Computed values

Within r²SCAN, rhombohedral Cr2Se3 is found to have a ρ of 5.53 g/cm³, a formation energy with respect to competing phases of -26 meV/atom, a cohesive energy E_c of 3.75 eV atom⁻¹ and a density of states at the Fermi level of 0.03 per eV per atom. Experimentally, Cr2Se3 (M (monoclinic, I2/m), C2/m) has a density of 5.84 g/cm³ (X-ray density). Experimentally, Cr2Se3 (phase not stated) has a cohesive energy of 3.47 eV per atom (heats of formation).
Within r²SCAN, BeGeO3 [C2/m, no. 12] is found to have an effective mass of electrons of 0.42 m_0.
Within HSE06, Na2TiO3 [C2/m] is found to have a total (electronic + ionic) dielectric constant of 40.6.
PtMgSi [P-62m, no. 189] was studied in r²SCAN, where its magnetic moment per atom equals 0.00 μ_B/atom.
AlLaCaO4 [I4mm, no. 107] was studied in r²SCAN, where its V/N equals 12.1 A^3/atom.
B2C2O7 [R32, no. 155] was studied in r²SCAN, where its V/N equals 10.0 A^3/atom.
BiLi5O5 [C2/m, no. 12] was studied in r²SCAN, where its ρ equals 4.65 g/cm³, its formation energy with respect to competing phases equals 0 meV/atom and its cohesive energy E_c equals 3.99 eV atom⁻¹.
CuRhRuNb [P4mm, no. 99] was studied in PBEsol, where its lowest optical-branch frequency at the BZ center (negative for an imaginary mode) equals 127.3 cm^-1.
Within r2SCAN+rVV10, CuNa2As [Cmcm, no. 63] is found to have a theoretical E_P at the smallest direct gap of 0.67 eV.
Within RPBE, a 2D form of SnHf2S6 is found to have an ionization potential (IP) of 6.45 eV.
Within PET-OMAD-S (machine-learned potential), wurtzite SiC (P = 6 GPa) is found to have an arithmetic mean of the Voigt and Reuss shear moduli of 190.1 GPa, a modulus of elasticity (Hill average) of 450.8 GPa, a single-crystal elastic constant C11 of 521.5 GPa, a single-crystal elastic constant C12 of 138.3 GPa, a single-crystal elastic constant C13 of 59.00 GPa and a single-crystal elastic constant C33 of 595.6 GPa. Experimentally, SiC (phase not stated) at ambient pressure has a shear modulus of 192 GPa (ceramic, armour-grade tile, density 3.154 g/cm3, ultrasonic). Experimentally, SiC (α, P63mc) at ambient pressure has a Young's modulus of 480 GPa (ceramic, hot-pressed).
Within r2SCAN+rVV10, FeKCl3 [Pnma, no. 62] is found to have a ρ of 2.92 g/cm³, a formation energy with respect to competing phases of -34 meV/atom and a cohesive energy E_c of 3.61 eV atom⁻¹.
Within r²SCAN, PaLaS4 [R-3m, no. 166] is found to have a magnetic moment per atom of 0.00 μ_B/atom.
rock-salt BaTe [Fm-3m, no. 225] (uniaxial strain ∥ [110]: +1.5%) was studied in PBEsol on HSE06 bands + SOC (remark: doubtful), where its μ_n (directional avg., T = 300 K) equals 55.45 cm2/V·s, its electron mobility along the stress direction at room temperature equals 55.23 cm2/V·s, its average μ_e perpendicular to the stress direction at room temperature equals 55.56 cm2/V·s, its directionally averaged hole mobility at room temperature equals 40.02 cm2/V·s, its hole mobility parallel to the applied stress at room temperature equals 36.15 cm2/V·s and its 300 K mobility of holes averaged over directions perpendicular to the stress equals 41.95 cm2/V·s.
Al2BaTeI6 [P1, no. 1] was studied in r2SCAN+rVV10, where its enthalpy of formation equals -1.10 eV atom⁻¹.
B2 ZnAu (P = 5 GPa) was studied in PBEsol, where its DOS within ~0.2 eV of E_F equals 0.234 states/eV per atom, its mean magnitude of the group velocity on the Fermi surface equals 14.58 10⁵ m/s, its Drude plasma energy ħω_p averaged over directions equals 9.590 eV and its product of resistivity and electron mean free path, averaged over directions equals 8.024 10⁻¹⁶ Ω m².
Pt2ThGe2(1 0 2) [P4/nmm, no. 129] was studied in r2SCAN+rVV10, where its surface energy equals 1.54 J/m^2.
Within HSE06, TaLi3S4 [P2/c, no. 13] is found to have a theoretical band gap of 2.35 eV.
Within HSE06, ScNaK2Br6 [Fm-3m, no. 225] is found to have a theoretical direct gap E_g^dir of 4.51 eV.
Within PBEsol, InVO4 [I41/amd] is found to have a total (electronic + ionic) dielectric constant of 20.7.
rock-salt MgS [Fm-3m, no. 225] (+2% (001) biaxial strain) was studied in PBE+D3(BJ), where its effective mass of electrons equals 0.34 m_0.
Within r2SCAN+U, PtCo2O5 [C2/c, no. 15] is found to have a bulk modulus of 208 GPa.
Na3OCl [Pm-3m] (+0.5% biaxial strain in the (001) plane) was studied in PBEsol, where its lowest optical-branch frequency at the BZ center (negative for an imaginary mode) equals 69.10 cm^-1.
A sheet of orthorhombic GeS [Pnma] (2 layers) was studied in rev-vdW-DF2, where its energy of cleavage equals 0.52 J/m^2.
Within PW91, spinel In2ZnO4 is found to have a theoretical band gap of 1.36 eV.
wurtzite GaAs was studied in PBEsol, where its lowest optical-branch frequency at the BZ center (negative for an imaginary mode) equals 56.12 cm^-1, its average κ_L at room temperature equals 32.45 W/(m K), its κ_L (⊥ c, 300 K) equals 32.63 W/(m K), its κ_L,c(300 K) equals 32.08 W/(m K) and its directionally averaged lattice thermal conductivity at room temperature without isotope scattering equals 33.02 W/(m K). Measurements on GaAs (F-43m) find a thermal conductivity of 0.46 W/(cm K), or 46 W/(m K) (300 K), a thermal conductivity of 0.44 W/(cm K), or 44 W/(m K) and a thermal conductivity of 0.46 W/(cm K) (high resistivity).
AuRa [Fm-3m, no. 225] was studied in PBEsol with the coupling to phonons, where its Sommerfeld constant γ equals 3.16 mJ/(mol K²).
Within r2SCANh, MnCuAgTe2 [Cc, no. 9] is found to have a magnetic moment per atom of 0.00 μ_B/atom.
MnCs2Te2 [Ibam, no. 72] (uniaxial strain ∥ [010]: -3%) was studied in SCAN, where its maximum local spin moment equals 4.396 μ_B.
B3PAsSb [Imm2, no. 44] was studied in PBEsol, where its lowest optical-branch frequency at the BZ center (negative for an imaginary mode) equals 136.5 cm^-1, its average κ_L at room temperature equals 177.1 W/(m K) and its directionally averaged lattice thermal conductivity at room temperature without isotope scattering equals 211.0 W/(m K).
Within HSEsol, Bi2Mg2LiCs [P4/nmm, no. 129] is found to have an enthalpy of formation of -0.57 eV atom⁻¹.
Within PET-MAD-S 1.6 (machine-learned potential), NbMoN2 [Cm] (+2% biaxial strain in the (001) plane) is found to have an E_strain of 15.49 meV/atom and a mean biaxial stress (tension positive) of 11.89 GPa.